Calculated properties

1. defect chalcopyrite cadmium thioaluminate [I4̄]: r2SCAN low-frequency dielectric constant 7.6
2. CsK₂AsO₄ [I4̄2m], at 2.5 gigapascals: r2SCAN low-frequency dielectric constant 8.3
3. CsAgF₃ [I4/mcm]: PBEsol+U low-frequency dielectric constant 9.9
4. KLaTiO4 [P4/nmm]: r2SCAN low-frequency dielectric constant 23.8
5. CaCuScSeS₂ [Cmcm]: r2SCAN low-frequency dielectric constant 19.7
6. Gd2S3-type scandium oxide: r2SCAN low-frequency dielectric constant 30.3 [expt.: Sc2O3 (phase not stated): static permittivity 14 (single crystal, 298 K, 50 Hz to 50 kHz)]
7. NiCoGeO4 [Imma]: r2SCAN+U and HSE06 low-frequency dielectric constant 9.0
8. FeC₂O₄·2H₂O [C2/c]: r2SCAN+U+rVV10 and HSE06 low-frequency dielectric constant 5.0
9. Mg₄NiO₅ [C2/m]: r2SCAN+U and HSE06 low-frequency dielectric constant 9.9
10. SrCr₂F₆ [C2/m]: r2SCAN+U and HSE06 low-frequency dielectric constant 6.5
11. CsRbPdH₄ [I4̄m2]: PBEsol low-frequency dielectric constant 6.6
12. RbIrS2 [P-3m1], on the lattice of KIrS2: r2SCAN low-frequency dielectric constant 9.3